Calculated properties

La4Se2Cl3 in P-3m1 was studied in r2SCAN+rVV10, where its surface energy of the most stable facet and termination equals 0.11 J/m2 and its WF of the most easily formed facet in its most stable termination equals 3.68 eV.